crystal  symmetry  functional  result
Ba₃PuZr₂O₉  P-3m1  r2SCAN+U  electrons per atom (filled shells, Zr 4d) 1.8; band centre from the valence band top (filled shells, Zr 4d) -3.75 eV; electrons per atom (filled shells, O 2p) 5.0; band centre from the valence band top (filled shells, O 2p) -2.74 eV
CoTe  P6₃/mmc  r2SCAN  electrons per atom (filled shells, Co 3d) 7.9; band centre from the Fermi level (filled shells, Co 3d) -2.06 eV; electrons per atom (filled shells, Te 5s) 1.8; band centre from the Fermi level (filled shells, Te 5s) -12.31 eV; electrons per atom (filled shells, Te 5p) 4.4; band centre from the Fermi level (filled shells, Te 5p) -4.24 eV
Pd₃CuZn₄  P4/mmm  r2SCAN  electrons per atom (filled shells, Pd 4d) 9.6; band centre from the Fermi level (filled shells, Pd 4d) -3.39 eV; electrons per atom (filled shells, Cu 3d) 9.8; band centre from the Fermi level (filled shells, Cu 3d) -3.42 eV; electrons per atom (filled shells, Zn 3d) 10; band centre from the Fermi level (filled shells, Zn 3d) -7.60 eV
Sc₇Ru₂Se₂  Imm2  r2SCAN  electrons per atom (filled shells, Sc 3d) 1.8; band centre from the Fermi level (filled shells, Sc 3d) -1.73 eV; electrons per atom (filled shells, Ru 4d) 7.6; band centre from the Fermi level (filled shells, Ru 4d) -2.15 eV; electrons per atom (filled shells, Se 4p) 4.8; band centre from the Fermi level (filled shells, Se 4p) -4.69 eV
ScZnSb2  Cm  r2SCAN  electrons per atom (filled shells, Sb 5p) 3.8; band centre from the Fermi level (filled shells, Sb 5p) -2.87 eV
LiYHfS4  Imma  r2SCAN  electrons per atom (filled shells, Y 4d) 1.7; electrons per atom (filled shells, Hf 5d) 2.5; electrons per atom (filled shells, S 3p) 4.8; band centre from the valence band top (filled shells, S 3p) -1.97 eV
NiCu₅Ge₂  Pbam  r2SCAN  electrons per atom (filled shells, Ni 3d) 8.9; band centre from the Fermi level (filled shells, Ni 3d) -1.91 eV; electrons per atom (filled shells, Cu 3d) 9.7; band centre from the Fermi level (filled shells, Cu 3d) -3.41 eV; electrons per atom (filled shells, Ge 4s) 1.6; band centre from the Fermi level (filled shells, Ge 4s) -9.31 eV
Hg₃Te₂IBr  C2/m  r2SCAN+rVV10  electrons per atom (filled shells, I 5p) 5.7; band centre from the valence band top (filled shells, I 5p) -1.16 eV; electrons per atom (filled shells, Br 4p) 5.7; band centre from the valence band top (filled shells, Br 4p) -1.64 eV
Tl₃TiBr₇  Cm  r2SCAN+rVV10  electrons per atom (filled shells, Tl 6s) 1.9; band centre from the valence band top (filled shells, Tl 6s) -3.65 eV; electrons per atom (filled shells, Tl 6p) 0.8; electrons per atom (filled shells, Ti 3d) 2.5; band centre from the valence band top (filled shells, Ti 3d) -2.86 eV; electrons per atom (filled shells, Br 4p) 5.3
Nb₄Mo₂Sn₃C₃  C2/c  r2SCAN  electrons per atom (filled shells, Nb 4d) 4.2; band centre from the Fermi level (filled shells, Nb 4d) -3.41 eV; electrons per atom (filled shells, Mo 4d) 5.2; band centre from the Fermi level (filled shells, Mo 4d) -3.27 eV; electrons per atom (filled shells, Sn 5s) 1.4; band centre from the Fermi level (filled shells, Sn 5s) -8.09 eV
LaPt2Ag2  I4/mmm  r2SCAN  electrons per atom (filled shells, La 5d) 1.9; band centre from the Fermi level (filled shells, La 5d) -3.14 eV; electrons per atom (filled shells, La 4f) 0.2; band centre from the Fermi level (filled shells, La 4f) -2.36 eV; electrons per atom (filled shells, Pt 5d) 9.1; band centre from the Fermi level (filled shells, Pt 5d) -2.90 eV
CdZn₂AsI₃  Pm  r2SCAN+rVV10  electrons per atom (filled shells, Cd 4d) 10; band centre from the valence band top (filled shells, Cd 4d) -8.25 eV; electrons per atom (filled shells, Zn 3d) 10; band centre from the valence band top (filled shells, Zn 3d) -6.60 eV; electrons per atom (filled shells, As 4s) 1.8; band centre from the valence band top (filled shells, As 4s) -10.20 eV